{"compound": "HgCd4S2Te3", "space_group": "Cm, no. 8", "method": "HSE06", "unit cell volume [Å³]": 622.6, "number of formula units Z": 2, "volume per atom [Å³]": 31.13}
{"compound": "BaSrRuH6", "space_group": "F-43m", "method": "r2SCAN", "conventional cell volume [Å³]": 480.2, "number of formula units Z": 4, "volume per atom [Å³]": 13.34}
{"compound": "SnGeSi2O8", "space_group": "Imm2", "method": "optB88-vdW", "unit cell volume [Å³]": 230.9, "number of atoms in the cell": 24, "volume per atom [Å³]": 9.620}
{"compound": "GaInTe2", "space_group": "R3m, no. 160", "method": "PBE+D3", "unit-cell volume (hexagonal axes, 12 atoms) [Å³]": 405.2}
{"compound": "Ga6InP4Sb3", "space_group": "Cm, no. 8", "method": "PET-OMat-S (machine-learned potential)", "volume of the conventional unit cell [Å³]": 705.4, "number of atoms in the cell": 28}
{"compound": "Al2Os", "space_group": "I4/mmm, no. 139", "method": "SevenNet-0 (machine-learned potential)", "unit-cell volume (Z = 2) [Å³]": 85.01}
{"compound": "InKBr4", "space_group": "Pnna, no. 52", "method": "HSE06", "volume of the unit cell (Z = 4) [Å³]": 928.3}
{"compound": "TlLiNa", "space_group": "P-3m1, no. 164", "method": "r2SCAN", "cell volume (Z = 2) [Å³]": 142.4}